PET-OMat-S (machine-learned potential) run on orthorhombic Nb2MoIn9 in Fmmm, no. 69 finished: shear modulus (Hill average) = 33.56 GPa, Young's modulus (Hill average) = 88.75 GPa, highest zone-centre vibration of the computed cell = 176.1 cm⁻¹, energy of mixing from MoIn3 and NbIn3 in the I4/mmm structure = 1.700 meV/atom, Poisson's ratio (Hill average) = 0.322, longitudinal speed of sound in a polycrystal = 3.861 km/s
MACE-MPA-0 (machine-learned potential) run on Hg2Cd2S3Te in P4mm finished: shear modulus (Hill average) = 12.85 GPa, Young's modulus (Hill average) = 35.44 GPa, elastic constant C11 = 92.40 GPa, elastic constant C12 = 42.58 GPa, elastic constant C13 = 34.80 GPa, elastic constant C33 = 52.75 GPa
PET-MAD-S 1.6 (machine-learned potential) run on monoclinic La3IrPt2 in C2/m, no. 12 finished: shear modulus (Hill average) = 37.13 GPa, Young's modulus (Hill average) = 97.13 GPa, Poisson's ratio (Hill average) = 0.308, longitudinal speed of sound in a polycrystal = 3.537 km/s, transverse speed of sound in a polycrystal = 1.863 km/s, elastic Debye temperature = 209.8 K
PET-OMAD-S (machine-learned potential) run on rhombohedral Cd5SSe2Te2 in R3m, no. 160 finished: shear modulus (Hill average) = 26.29 GPa, Young's modulus (Hill average) = 69.12 GPa, elastic constant C11 = 92.95 GPa, elastic constant C12 = 42.97 GPa, elastic constant C13 = 48.53 GPa, elastic constant C33 = 93.19 GPa
MACE-MPA-0 (machine-learned potential) run on AgAlZrTe4 in I-4 finished: shear modulus (Hill average) = 5.62 GPa, Young's modulus (Hill average) = 14.62 GPa, elastic constant C11 = 16.06 GPa, elastic constant C12 = 6.02 GPa, elastic constant C13 = 12.66 GPa, elastic constant C33 = 26.38 GPa
PET-MAD-S 1.6 (machine-learned potential) run on orthorhombic TiNbGe2Si2 in F222, no. 22 finished: shear modulus (Hill average) = 106.7 GPa, Young's modulus (Hill average) = 254.7 GPa, Poisson's ratio (Hill average) = 0.194, longitudinal speed of sound in a polycrystal = 6.694 km/s, transverse speed of sound in a polycrystal = 4.126 km/s, elastic Debye temperature = 548.1 K
DFT-PBEsol run on monoclinic K2Na2PbO4 in C2/m, no. 12 finished: shear modulus (Hill average) = 25.79 GPa, Young's modulus (Hill average) = 65.08 GPa, Poisson's ratio (Hill average) = 0.262, longitudinal speed of sound in a polycrystal = 4.298 km/s, transverse speed of sound in a polycrystal = 2.442 km/s
PET-OMat-S (machine-learned potential) run on V3Mn2Al in P4/mmm finished: shear modulus (Hill average) = 77.54 GPa, Young's modulus (Hill average) = 203.0 GPa, elastic constant C11 = 322.1 GPa, elastic constant C12 = 101.8 GPa, elastic constant C13 = 143.4 GPa, elastic constant C33 = 198.5 GPa
DFT-PBEsol run on Zr2AgGa in Fm-3m finished: shear modulus (Hill average) = 26.66 GPa, Young's modulus (Hill average) = 74.64 GPa, elastic constant C11 = 132.7 GPa, elastic constant C12 = 120.0 GPa, elastic constant C44 = 61.83 GPa, Poisson's ratio (Hill average) = 0.400
PET-OMAD-S (machine-learned potential) run on RbTlSe in R3m finished: shear modulus (Hill average) = 6.85 GPa, Young's modulus (Hill average) = 18.03 GPa, elastic constant C11 = 21.86 GPa, elastic constant C12 = 11.26 GPa, elastic constant C13 = 14.57 GPa, elastic constant C33 = 23.82 GPa
PET-OMat-S (machine-learned potential) run on hexagonal ScZr2Ga6 in P6/mmm, no. 191 (remark: doubtful: it relaxed to a cell whose proportions differ from the given one's by over 8%) finished: shear modulus (Hill average) = 38.20 GPa, Young's modulus (Hill average) = 100.6 GPa, elastic constant C11 = 165.6 GPa, elastic constant C12 = 69.67 GPa, elastic constant C13 = 82.57 GPa, elastic constant C33 = 84.44 GPa
PET-OMAD-S (machine-learned potential) run on orthorhombic NbV4Ru in Amm2, no. 38 finished: shear modulus (Hill average) = 58.13 GPa, Young's modulus (Hill average) = 158.5 GPa, highest zone-centre vibration of the computed cell = 296.4 cm⁻¹, energy of mixing from Nb5Ru and V5Ru in the Cmmm structure = 39.15 meV/atom, Poisson's ratio (Hill average) = 0.363, longitudinal speed of sound in a polycrystal = 5.794 km/s
PET-OMat-S (machine-learned potential) run on Nb3MoRu2 in Cmmm finished: shear modulus (Hill average) = 83.33 GPa, Young's modulus (Hill average) = 222.3 GPa, Poisson's ratio (Hill average) = 0.334, longitudinal speed of sound in a polycrystal = 5.851 km/s, transverse speed of sound in a polycrystal = 2.921 km/s, elastic Debye temperature = 384.4 K
SevenNet-0 (machine-learned potential) run on orthorhombic LaY4P5 in Immm, no. 71 finished: shear modulus (Hill average) = 40.91 GPa, Young's modulus (Hill average) = 105.2 GPa, Poisson's ratio (Hill average) = 0.285, longitudinal speed of sound in a polycrystal = 5.486 km/s, transverse speed of sound in a polycrystal = 3.006 km/s, elastic Debye temperature = 346.8 K
PET-OMAD-S (machine-learned potential) run on orthorhombic Mg2Hg3S4Se in Imm2, no. 44 finished: shear modulus (Hill average) = 14.94 GPa, Young's modulus (Hill average) = 41.10 GPa, Poisson's ratio (Hill average) = 0.376, longitudinal speed of sound in a polycrystal = 3.617 km/s, transverse speed of sound in a polycrystal = 1.612 km/s, elastic Debye temperature = 185.8 K
DFT-PBEsol run on monoclinic SrO4 in P2/m, no. 10 finished: shear modulus (Hill average) = 13.94 GPa, Young's modulus (Hill average) = 37.67 GPa, Poisson's ratio (Hill average) = 0.351, longitudinal speed of sound in a polycrystal = 4.201 km/s, transverse speed of sound in a polycrystal = 2.012 km/s, elastic Debye temperature = 275.5 K